Calculated properties

At the r2SCAN+rVV10 level, the I4/mmm Pt2Si(100)/Pmmn Cu3Sn(001) interface shows a work of separation per unit area of 2.42 J m-2, a shortest distance across the interface of 2.45 Å and a work function of the film minus that of the substrate of 0.709 eV. At the r2SCAN level, AlPtSr (space group Pnma) shows a calculated band gap Eg of 0.00 eV. According to r2SCAN + SOC, Cd4TeSe3 (space group Pmm2) (remark: The undoped crystal's own electrons and holes change the coefficient by 10 μV/K or more up to 10¹⁸ per cm³ at 900 K, and the second set's often at heavier doping and lower temperature too. Those values hang on the gap, and on giving electrons and holes the same relaxation time. r2SCAN usually makes a gap too narrow. HSE06 gives these bands a gap of 1.16 eV) has a Seebeck coefficient along a at zero doping and T = 600 K of -244 uV/K, a Seebeck coefficient along a at zero doping and T = 900 K of -174 uV/K, a Seebeck coefficient along b at zero doping and T = 600 K of -661 uV/K, a Seebeck coefficient along b at zero doping and T = 900 K of -446 uV/K, an intrinsic c-axis thermopower at 600 K of -556 uV/K and an intrinsic c-axis thermopower at 900 K of -378 uV/K. According to r2SCAN, Ni6Sm4Si6I (space group P-4m2) has a mean atomic volume of 18.2 Å³ per atom. According to r2SCAN, Ga3AuSc2 (space group P3m1) has a lowest zone-center optical phonon frequency (negative if imaginary) of 96.88 cm^-1. At the PBEsol level, SnCaAs2O8 (space group C2/m) (fixed CaSnP2O8 cell) shows a lowest zone-center optical phonon frequency (negative if imaginary) of -81.21 cm^-1. At the r2SCAN level, CaZnAl (space group Pnma) shows a Ca 3d projected DOS at the Fermi level (states/eV per Ca atom) of 0.47, a Zn 3d projected DOS at the Fermi level (states/eV per Zn atom) of 0.011 and an Al 3p projected DOS at the Fermi level (states/eV per Al atom) of 0.61. At the Boltzmann equation in r2SCAN+rVV10 level, Ag2SiTe3 (space group Cmc21) (temperature: 300) shows a κl,avg (300 K, phonon BTE, r2SCAN) of 0.57 W m-1 K-1, a r2SCAN BTE phonon thermal conductivity κph in the direction of poorest heat conduction at 300 K of 0.55 W m-1 K-1, a lattice thermal conductivity anisotropy ratio κ_max/κ_min at 300 K (BTE, r2SCAN) of 1.08, a r2SCAN Boltzmann-equation mean phonon linewidth relative to frequency at 300 K of 6.39 % and a Wigner coherence term as a fraction of the total lattice thermal conductivity at 300 K (r2SCAN, Boltzmann transport) of 16.74 %. At the r2SCAN level, AgNi8La3 (space group R3m) (remark: metallic, and in good metals electrons carry most of the heat) shows a B/G ratio of 3.18, a longitudinal sound velocity of 4.31 km/s, a transverse sound velocity of 2.03 km/s, a Debye sound velocity vD of 2.28 km/s, a θ_Debye of 273 K and a κph,min of 0.75 W m-1 K-1. At the HSE06 + SOC level, holes in InAgGeSe4 (space group I-4) shows a thermoelectric power at 900 K and a carrier density of 1e+18 cm⁻³ of 759 uV/K, a thermoelectric power at 900 K and a carrier density of 1e+19 cm⁻³ of 561 uV/K, a thermoelectric power at 900 K and a carrier density of 1e+20 cm⁻³ of 367 uV/K and a thermoelectric power at 900 K and a carrier density of 1e+21 cm⁻³ of 188 uV/K. At the r2SCAN level, Mg8YSr2NaN8 (space group C2/m) shows a G of 77 GPa and a Young's modulus E of 186 GPa. According to r2SCAN+rVV10, HgMgTe2 (space group I-42d) has a splitting of the top two valence bands of 0.00 eV. At the PBEsol+SOC level, CeTeH (space group P63/mmc) shows a net magnetic moment μ of 0.32 Bohr magnetons per atom. According to r2SCAN, a random alloy of Mo3Se2Te2 (space group R-3) has an E_f of -0.44 eV/atom. According to r2SCAN, GaInCu2Se3S (space group Cm) (remark: doubtful: the gap is so narrow that the bands may be inverted) has an effective mass of electrons of 0.06 mₑ. At the r2SCAN with HSE06 band edges level, Mn on Mg's site in Mg3TeO6 (space group R-3) (in the growth that favours it most) shows a formation energy in the +2 charge state with the Fermi level at the valence band maximum of -3.63 eV, a formation energy in the +1 charge state with the Fermi level at the valence band maximum of -2.02 eV and a formation energy in the -2 charge state with the Fermi level at the valence band maximum of 11.03 eV.